Computed values

With r2SCAN, we obtain for BeSiF6 [No. 148] a cell volume V (hexagonal axes, 24 atoms) of 219.8 Å³.
With PBEsol, we obtain for Sn3Ge2SiN8 [No. 160] a volume of the unit cell (hexagonal axes, 42 atoms) of 472.1 Å³.
With PBEsol, we obtain for Li2MgSnSe2Te2 [No. 5] a cell volume of 451.8 Å³ and a number of formula units Z of 2.
With rev-vdW-DF2, we obtain for Ge2SeTe [No. 11] a unit cell volume (8 atoms) of 204.7 Å³ and a volume per atom of 25.59 Å³.
With LDA, we obtain for TiSi3O8 [No. 12] a volume of the unit cell (24 atoms) of 200.2 Å³ and a volume per atom of 8.342 Å³.
Calculations on PtSe [P42/mmc] with LDA yield a unit-cell volume (4 atoms) of 83.05 Å³ and a volume per atom of 20.76 Å³.
Calculations on TaNb2W2Mo [No. 38] with GAM yield a unit cell volume (12 atoms) of 202.7 Å³ and a volume per atom of 16.89 Å³.
Calculations on V2GaC [No. 166] with PET-MAD-S 1.6 (machine-learned potential) yield a volume of the conventional unit cell (hexagonal axes) of 142.5 Å³ and a number of atoms in the cell of 12.
With r2SCAN, we obtain for CdMg2O3 [No. 146] a cell volume (hexagonal axes) of 477.2 Å³ and a number of atoms in the cell of 36.
Calculations on ScAlN2 [C2/m] with r2SCAN yield a cell volume V (16 atoms) of 158.6 Å³.
Calculations on MnPt9Zn2 [P4/mmm] with r2SCAN yield a unit-cell volume of 177.8 Å³, a number of formula units Z of 1 and a volume per atom of 14.82 Å³.
Calculations on MgAg2Zn2 [No. 127] with r2SCAN yield a conventional cell volume (10 atoms) of 166.7 Å³.
With LDA, we obtain for SrPb2As2 [No. 164] a conventional cell volume of 145.8 Å³, a number of atoms in the cell of 5 and a volume per atom of 29.16 Å³.
Calculations on Ba7Ag8C32 [Pmmm] with r2SCAN+rVV10 yield a unit cell volume of 790.5 Å³ and a number of formula units Z of 1.
Calculations on ZrTiC [No. 160] with PET-OMat-S (machine-learned potential) yield a unit cell volume (hexagonal axes, Z = 3) of 137.1 Å³ and a volume per atom of 15.24 Å³.
With LDA, we obtain for Ta4AlSn [No. 97] a unit cell volume of 210.3 Å³ and a number of formula units Z of 2.